{"formula": "(NH4)2CuCl4·2H2O", "sg": "P42/mnm", "xc": "r²SCAN+rVV10", "total magnetic moment per atom [μB/atom]": 0.0}
{"formula": "Ti3Si", "sg": "No. 121", "xc": "r2SCAN", "remark": "the magnetic order is undecided", "total magnetic moment per atom [μB/atom]": 0.0}
{"formula": "K3YbSi2O7", "sg": "No. 193", "xc": "r2SCAN", "total magnetic moment per atom [μB/atom]": 0.0}
{"formula": "NaSr2CeF8", "sg": "No. 119", "xc": "r²SCAN+U", "total magnetic moment per atom [μB/atom]": 0.1}
{"formula": "CaAuGaO4", "sg": "No. 52", "xc": "r2SCAN", "total magnetic moment per atom [μB/atom]": 0.0}
{"formula": "La5Ti4O15", "sg": "P21/c", "xc": "r²SCAN+U", "total magnetic moment per atom [μB/atom]": 0.0}
{"formula": "Ti4TeO11", "sg": "No. 2", "xc": "HSE06", "total magnetic moment per atom [μB/atom]": 0.0}
{"formula": "FePdBr6", "sg": "No. 12", "xc": "r²SCAN+U+rVV10", "total magnetic moment per atom [μB/atom]": 0.0}
{"formula": "cavoite (CaV3O7)", "xc": "r²SCAN+U", "total magnetic moment per atom [μB/atom]": 0.0}
{"formula": "Nb-1212 (Sr2GdCu2NbO8)", "sg": "No. 140", "xc": "r2SCAN", "total magnetic moment per atom [μB/atom]": 0.0}
{"formula": "RuCo", "sg": "No. 51", "xc": "BLYP", "total magnetic moment per atom [μB/atom]": 0.4}
{"formula": "La2W2O9", "sg": "P-1", "xc": "r²SCANh", "total magnetic moment per atom [μB/atom]": 0.0}
{"formula": "Rh2In2Sn", "sg": "No. 116", "xc": "r2SCAN", "total magnetic moment per atom [μB/atom]": 0.0}
{"formula": "lacunar spinel AlV4S8", "sg": "No. 216", "xc": "SCAN", "total magnetic moment per atom [μB/atom]": 0.4}
{"formula": "Al2S3", "sg": "No. 160", "xc": "r²SCAN+rVV10", "total magnetic moment per atom [μB/atom]": 0.0}
{"formula": "Mn3FeCr8O16", "sg": "No. 8", "xc": "r²SCAN+U", "total magnetic moment per atom [μB/atom]": 0.2}